Au2 Pd1 Zn3 Zr3 [P6̄2m, no. 189] by MACE-MPA-0 (machine-learned potential) -> cell volume V (Z = 1) 163.3 Å³
SrZnSSe [R3m] by DFT-r2SCAN -> cell volume V (hexagonal axes, Z = 3) 275.3 Å³